DFT results

| formula | space group | theory | result |
|---|---|---|---|
| Co5Pt7 | Cm | DFT-r2SCAN | states at the Fermi level per eV per atom of its element (Co 3d) 0.65; states at the Fermi level per eV per atom of its element (Pt 5d) 0.44 |
| Y4PS2 | C2/m | DFT-r2SCAN | states at the Fermi level per eV per atom of its element (Y 4d) 0.63; states at the Fermi level per eV per atom of its element (P 3p) 0.10; states at the Fermi level per eV per atom of its element (S 3p) 0.050 |
| Y2RhIr4B4 | Fmmm | DFT-r2SCAN | states at the Fermi level per eV per atom of its element (Y 4d) 0.63; states at the Fermi level per eV per atom of its element (Rh 4d) 0.43; states at the Fermi level per eV per atom of its element (Ir 5d) 0.18; states at the Fermi level per eV per atom of its element (B 2p) 0.14 |
| Nb2IrPd | P4/mmm | DFT-r2SCAN | states at the Fermi level per eV per atom of its element (Nb 4d) 1.05; states at the Fermi level per eV per atom of its element (Ir 5d) 0.40; states at the Fermi level per eV per atom of its element (Pd 4d) 0.21 |
| SrIrSn2Ge | I4mm | DFT-r2SCAN | states at the Fermi level per eV per atom of its element (Sr 4d) 0.26; states at the Fermi level per eV per atom of its element (Ir 5d) 0.40; states at the Fermi level per eV per atom of its element (Sn 5s) 0.068; states at the Fermi level per eV per atom of its element (Sn 5p) 0.28; states at the Fermi level per eV per atom of its element (Ge 4s) 0.037; states at the Fermi level per eV per atom of its element (Ge 4p) 0.40 |
| Ca5Pt3 | I4/mcm | DFT-r2SCAN | states at the Fermi level per eV per atom of its element (Ca 3d) 0.28; states at the Fermi level per eV per atom of its element (Pt 5d) 0.10 |
| Hf4AlGeC2 | P-6m2 | DFT-r2SCAN | states at the Fermi level per eV per atom of its element (Hf 5d) 0.52; states at the Fermi level per eV per atom of its element (Al 3p) 0.16; states at the Fermi level per eV per atom of its element (Ge 4s) 0.021; states at the Fermi level per eV per atom of its element (Ge 4p) 0.27; states at the Fermi level per eV per atom of its element (C 2p) 0.050 |
| CaNbVIr2 | I-4m2 | DFT-r2SCAN | states at the Fermi level per eV per atom of its element (Ca 3d) 0.32; states at the Fermi level per eV per atom of its element (Nb 4d) 0.64; states at the Fermi level per eV per atom of its element (V 3d) 1.12; states at the Fermi level per eV per atom of its element (Ir 5d) 0.20 |
| BaZnGa6 | P4/mmm | DFT-r2SCAN | states at the Fermi level per eV per atom of its element (Ba 5d) 0.23; states at the Fermi level per eV per atom of its element (Zn 3d) 0.010; states at the Fermi level per eV per atom of its element (Ga 4s) 0.050; states at the Fermi level per eV per atom of its element (Ga 4p) 0.23 |
| Sr2MgPt3As4 | P-4m2 | DFT-r2SCAN | states at the Fermi level per eV per atom of its element (Sr 4d) 0.14; states at the Fermi level per eV per atom of its element (Pt 5d) 0.24; states at the Fermi level per eV per atom of its element (As 4s) 0.022; states at the Fermi level per eV per atom of its element (As 4p) 0.27 |
| Y4PdPt2 | R-3m | DFT-r2SCAN | states at the Fermi level per eV per atom of its element (Y 4d) 0.79; states at the Fermi level per eV per atom of its element (Pd 4d) 0.29; states at the Fermi level per eV per atom of its element (Pt 5d) 0.23 |
| TmPtGe | Pnma | DFT-r2SCAN | states at the Fermi level per eV per atom of its element (Tm 5d) 0.44; states at the Fermi level per eV per atom of its element (Pt 5d) 0.21; states at the Fermi level per eV per atom of its element (Ge 4s) 0.023; states at the Fermi level per eV per atom of its element (Ge 4p) 0.33 |
| La2MnZn3Ge4 | P-4m2 | DFT-r2SCAN | states at the Fermi level per eV per atom of its element (La 5d) 0.72; states at the Fermi level per eV per atom of its element (La 4f) 0.12; states at the Fermi level per eV per atom of its element (Mn 3d) 0.76; states at the Fermi level per eV per atom of its element (Zn 3d) 0.010; states at the Fermi level per eV per atom of its element (Ge 4s) 0.032; states at the Fermi level per eV per atom of its element (Ge 4p) 0.15 |
| La3Pt2P4 | C2/m | DFT-r2SCAN | states at the Fermi level per eV per atom of its element (La 5d) 0.70; states at the Fermi level per eV per atom of its element (La 4f) 0.085; states at the Fermi level per eV per atom of its element (Pt 5d) 0.15; states at the Fermi level per eV per atom of its element (P 3p) 0.13 |
| MoNiAs | Pnma | DFT-r2SCAN | states at the Fermi level per eV per atom of its element (Mo 4d) 0.98; states at the Fermi level per eV per atom of its element (Ni 3d) 0.37; states at the Fermi level per eV per atom of its element (As 4s) 0.018; states at the Fermi level per eV per atom of its element (As 4p) 0.095 |
| La4GeAsI2 | P2/m | r²SCAN+rVV10 | states at the Fermi level per eV per atom of its element (I 5p) 0.044 |